Compound & Functional & Remark & Result \\
\hline
Fm-3m YP(100) on P63/mmc Co(10-10) & r2SCAN+rVV10 & - & work of separation 2.66 J/m²; shortest distance across 2.19 Å; contact potential -0.77 eV \\
P2$_{1}$/c TaON (111) covered by Fm$\bar{3}$m AgBr (110) & r2SCAN+rVV10 & - & work of separation 0.729 J/m²; shortest distance across 2.13 Å; interface dipole 0.218 eV \\
Fm-3m NdSb(100) on I222 Ag2BaSnSe4(001) & r2SCAN+rVV10 & this method failed a lab check: work of separation & work of separation 0.657 J/m² \\
R$\bar{3}$m Cs$_{2}$O (0001) covered by Fm$\bar{3}$m CsF (100) & r2SCAN+rVV10 & - & work of separation 0.167 J/m²; shortest distance across 3.30 Å; interface dipole -0.472 eV \\
P42/mnm Ti2N(210) on P63/mmc Mg(0001), fit 2 & r2SCAN+rVV10 & - & work of separation 2.47 J/m²; shortest distance across 2.17 Å; contact potential 0.126 eV \\
Cu$_{3}$Au (111)/Hf-terminated HfB$_{2}$ (0001) (aluminium diboride structure) interface & r2SCAN+rVV10 & - & work of separation 4.26 J/m²; work of adhesion (at most twice the metal's surface energy) 3.26 J/m²; contact angle 0 degrees; spacing 2.31 Å \\
Cr (110)/Zr-terminated Zr$_{2}$SnC (0001) (211 MAX structure) interface & r2SCAN+rVV10 & - & work of separation 4.27 J/m²; work of adhesion (at most twice the metal's surface energy) 4.27 J/m²; contact angle 68.7 degrees; spacing 2.57 Å \\
I4/m Ba$_{2}$CaWO$_{6}$ (001) covered by P4/nmm PbClF (001) & r2SCAN+rVV10 & - & work of separation 0.715 J/m²; shortest distance across 2.40 Å; interface dipole 4.11 eV \\